{"formula": "Ta₃N₅", "sg": "Cmcm", "xc": "r2SCAN with independent particles and HSE06's gap, where absorption reaches 1 per μm", "remark": "by direct transitions alone, 0.22 eV above the indirect gap", "photon energy at α = 1 × 10⁴ cm⁻¹ [eV]": 2.48}
{"formula": "Zn(CN)₂", "sg": "P-43m", "observed": "density = 1.852 g/cm³ (C3, cubic)", "xc": "r2SCANh", "calculated smallest direct band-gap energy E_g,dir [eV]": 7.52, "density ρ [g/cc]": 1.91, "energy relative to the most stable decomposition products [meV atom⁻¹]": 286}
{"formula": "Pb₃TeO₄I₂", "sg": "Amm2", "xc": "r2SCAN, static, by perturbation theory", "max. static d_eff (all polarizations parallel) [pm/V]": 21.40, "static powder d_eff [pm/V]": 17.85}
{"formula": "BaMg₂Sb₂", "sg": "P-3m1", "case": "lattice fixed to that of BaMg₂Bi₂", "xc": "PET-OMAD-S (machine-learned potential)", "Voigt–Reuss–Hill shear modulus [GPa]": 21.37, "VRH-averaged elastic modulus E [GPa]": 51.53, "C11 [GPa]": 58.35, "C12 [GPa]": 14.62, "C13 [GPa]": 16.09, "C33 [GPa]": 52.41}